First-principles data

Within a search for surface states (r2SCAN), tetragonal cadmium aluminum telluride (CdAl2Te4) [I-42m, no. 121] (remark: may differ on a face or cut of like energy) is found to have a computed energy gap at the crystal face of 1.76 eV.